Computed values

r2SCAN+U gives Cs<sub>2</sub>F<sub>12</sub>Fe<sub>3</sub>Zn (C2/m, monoclinic) a mean Bader charge (Cs) of 0.95 e, a mean Bader charge (Zn) of 1.54 e, a mean Bader charge (Fe) of 1.97 e and a mean Bader charge (F) of -0.78 e.
r2SCAN predicts that BaSi (Cmcm) has a mean Bader charge (Ba) of 1.11 e and a mean Bader charge (Si) of -1.11 e.
r2SCAN+U+rVV10 predicts that Br<sub>8</sub>Cs<sub>3</sub>KMn<sub>2</sub> (P-3m1, trigonal) has a mean Bader charge (Cs) of 0.87 e, a mean Bader charge (K) of 0.82 e, a mean Bader charge (Mn) of 1.30 e and a mean Bader charge (Br) of -0.76 e.
r2SCAN gives CaNiPdAs2 (I-4m2) a mean Bader charge (Ca) of 1.43 e, a mean Bader charge (Ni) of 0.01 e, a mean Bader charge (Pd) of -0.41 e and a mean Bader charge (As) of -0.52 e.